DFT results

hexagonal CuLaSi (No. 194); r²SCAN; magnetization M 0.00 μ_B/atom
trigonal Ni2TeS2 (No. 143); r2SCAN+rVV10; magnetization M 0.06 μ_B/atom
tetragonal NiZnCuF6 (No. 102); r2SCAN+U; magnetization M 0.11 μ_B/atom
monoclinic GaFe5 (No. 12), +1.6% uniaxial strain along [010]; HSE; magnetization M 2.34 μ_B/atom
tetragonal AlFe3Si2 (No. 123), (110)-oriented surface, 3.9 Å film; HSE12s; magnetization M 1.38 μ_B/atom
orthorhombic Co4Ti3Ge2Si2 (No. 71); r²SCAN; magnetization M 0.00 μ_B/atom
monoclinic CsSi8H (No. 11); HSEsol; magnetization M 0.00 μ_B/atom
cubic AlCoIrZr (No. 216), +2.4% biaxial strain in the (001) plane, other dimensions held; WC; magnetization M 0.25 μ_B/atom